First-principles data

CInZr3 (space group Cmcm) | r2SCAN meta-GGA | unscreened plasma energy of the conduction electrons: 3.68 eV | unscreened plasma energy (minimum over polarisation directions): 2.23 eV | position of the lowest plasmon resonance: 16.43 eV | fraction of incident sunlight absorbed by an opaque specimen: 51 % | visible transmittance T_vis at a film thickness of 10 nm: 28 % | width of the hyperbolic region: 0.00 eV
C2Co2La (space group I4/mmm) | r2SCAN meta-GGA | unscreened plasma energy of the conduction electrons: 4.37 eV | unscreened plasma energy (minimum over polarisation directions): 3.60 eV | position of the lowest plasmon resonance: 11.72 eV | fraction of incident sunlight absorbed by an opaque specimen: 45 % | visible transmittance T_vis at a film thickness of 10 nm: 25 % | width of the hyperbolic region: 0.00 eV
Ga3ScY (space group Cmcm) | r2SCAN meta-GGA | unscreened plasma energy of the conduction electrons: 3.05 eV | unscreened plasma energy (minimum over polarisation directions): 2.09 eV | position of the lowest plasmon resonance: 14.09 eV | Q_LSP (−ε′/ε″) at 633 nm: 0.11 | fraction of incident sunlight absorbed by an opaque specimen: 48 % | visible transmittance T_vis at a film thickness of 10 nm: 33 %
LaY3Ag4 (space group P4/mmm) | r2SCAN meta-GGA | unscreened plasma energy of the conduction electrons: 4.44 eV | unscreened plasma energy (minimum over polarisation directions): 4.39 eV | position of the lowest plasmon resonance: 11.30 eV | Q_LSP (−ε′/ε″) at 633 nm: 0.50 | fraction of incident sunlight absorbed by an opaque specimen: 40 % | visible transmittance T_vis at a film thickness of 10 nm: 49 %
Li2PaPd5 (space group I4/mmm) | r2SCAN meta-GGA | unscreened plasma energy of the conduction electrons: 2.73 eV | unscreened plasma energy (minimum over polarisation directions): 2.26 eV | position of the lowest plasmon resonance: 10.39 eV | fraction of incident sunlight absorbed by an opaque specimen: 48 % | visible transmittance T_vis at a film thickness of 10 nm: 21 % | width of the hyperbolic region: 0.00 eV
Ag4Ge2Sr3 (space group C2/m) | r2SCAN meta-GGA | unscreened plasma energy of the conduction electrons: 2.76 eV | unscreened plasma energy (minimum over polarisation directions): 0.84 eV | position of the lowest plasmon resonance: 10.54 eV | Q_LSP (−ε′/ε″) at 633 nm: 0.48 | fraction of incident sunlight absorbed by an opaque specimen: 42 % | visible transmittance T_vis at a film thickness of 10 nm: 35 %
La6Zn7 (space group R-3m) | r2SCAN meta-GGA | unscreened plasma energy of the conduction electrons: 3.02 eV | unscreened plasma energy (minimum over polarisation directions): 2.81 eV | position of the lowest plasmon resonance: 11.39 eV | Q_LSP (−ε′/ε″) at 633 nm: 0.67 | fraction of incident sunlight absorbed by an opaque specimen: 30 % | visible transmittance T_vis at a film thickness of 10 nm: 20 %
Sc3Zn4Zr (space group P4/mmm) | r2SCAN meta-GGA | unscreened plasma energy of the conduction electrons: 3.47 eV | unscreened plasma energy (minimum over polarisation directions): 2.75 eV | position of the lowest plasmon resonance: 13.80 eV | fraction of incident sunlight absorbed by an opaque specimen: 48 % | visible transmittance T_vis at a film thickness of 10 nm: 25 % | width of the hyperbolic region: 0.00 eV